Computed values

[DFT (r2SCAN)] trigonal zirconium tungstate (ZrW₂O₈) (P3̄m1): volume of the conventional unit cell (Z = 1) = 184.4 Å³
[DFT (r2SCAN)] Ca3CuGa2P3S (R-3m): volume of the unit cell (hexagonal axes) = 1240 Å³, number of atoms in the cell = 60
[DFT (r2SCAN)] tetragonal FeLi₂S₅Y₂ (I4/mmm): cell volume V = 401.0 Å³, number of atoms in the cell = 20
[SevenNet-l3i5 (machine-learned potential)] tetragonal barium titanium sulfide (BaTiS₃) (P4mm): unit cell volume (Z = 1) = 113.7 Å³, volume per atom = 22.73 Å³
[optB88-vdW] hexagonal GaGeTa₂ (P6₃/mmc): volume of the unit cell = 146.7 Å³, number of atoms in the cell = 8, volume per atom = 18.34 Å³
[MACE-MPA-0 (machine-learned potential)] P-AlCTi₃: unit-cell volume = 71.63 Å³, number of atoms in the cell = 5, volume per atom = 14.33 Å³
[SOGGA] SnGe4 (R3m): unit-cell volume (hexagonal axes) = 744.1 Å³, number of atoms in the cell = 30
[r2SCAN+rVV10] HoMg2S3 (P-3m1): cell volume V = 110.8 Å³, number of formula units Z = 1
[hybrid DFT (HSE06)] monoclinic AlAs₄CuGeSi (Pc): conventional cell volume (Z = 2) = 347.0 Å³, volume per atom = 21.69 Å³
[DFT (r2SCAN)] triclinic Co₄FeNi₇ (P1̄): volume of the unit cell (Z = 1) = 128.4 Å³
[PW91] zinc-blende GeSi: volume of the conventional unit cell = 175.2 Å³, number of formula units Z = 4
[DFT (r2SCAN)] hexagonal AlN₂Y₃ (P6₃/mmc): cell volume = 220.9 Å³, number of formula units Z = 2
[DFT (r2SCAN)] trigonal Hg₆SSe₅ (P3m1): cell volume V (12 atoms) = 349.5 Å³, volume per atom = 29.13 Å³
[MACE-MPA-0 (machine-learned potential)] Sc2ZrPd3 (P4/mmm): unit cell volume = 110.4 Å³, number of formula units Z = 1
[r2SCAN+D3(BJ)] Mg5InSi (P4/mmm): cell volume V = 150.8 Å³, number of formula units Z = 1
[AM05] rhombohedral AlPtSr₂ (R3m): unit cell volume (hexagonal axes, Z = 3) = 397.6 Å³